Calculated properties

Compound & Symmetry & Method & Result \\
\hline
As1 Pd5 & C2/m, no. 12 & r2SCAN & volume of the conventional unit cell 362.6 Å³; number of atoms in the cell 24; volume per atom 15.11 Å³ \\
In2 Lu1 S4 & Imma, no. 74 & PET-MAD-S 1.6 (machine-learned potential) & volume of the conventional unit cell (Z = 4) 689.6 Å³ \\
ZrSSe & P63mc & PET-OMAD-S+D3(BJ) (machine-learned potential) & unit cell volume (Z = 2) 131.0 Å³ \\
Ta3Cu & P4/mmm & r2SCAN & unit cell volume 65.91 Å³; number of formula units Z 1 \\
In2 Ni1 Pd9 & P4/mmm, no. 123 & PBEsol & unit cell volume (Z = 1) 179.3 Å³ \\
Co3 Se4 V1 & P-43m, no. 215 & r2SCAN & cell volume (Z = 1) 173.1 Å³ \\
CuZnScO3 & R3m & r2SCAN & cell volume V (hexagonal axes) 223.4 Å³; number of formula units Z 3 \\
TiWN2 & P4/mmm & r2SCAN & unit cell volume 39.16 Å³; number of atoms in the cell 4 \\
HfZrTiN3 & I4mm & PBEsol & cell volume V 131.6 Å³; number of atoms in the cell 12; volume per atom 10.97 Å³ \\
Sc3SbTe6 & R3m & r2SCAN+D3(BJ) & cell volume (hexagonal axes) 918.8 Å³; number of atoms in the cell 30 \\
La3FeAl2O9 & P4/mmm & PBEsol & conventional cell volume 162.1 Å³; number of formula units Z 1 \\
211 MAX phase Nb$_2$AlC & - & r2SCAN+D3 & conventional cell volume 114.9 Å³; number of atoms in the cell 8 \\